Calculations on La3InS6 (space group Cmc2_1, #36) with r2SCAN+rVV10 yield a calculated non-polar reference's band gap of 0.37 eV.
Calculations on gallium(II) oxide (space group Imm2, #44) with r2SCAN meta-GGA yield a calculated non-polar reference's band gap of 2.41 eV.
With r2SCAN meta-GGA, we obtain for AgInS2 (space group Pna21) a calculated non-polar reference's band gap of 0.37 eV.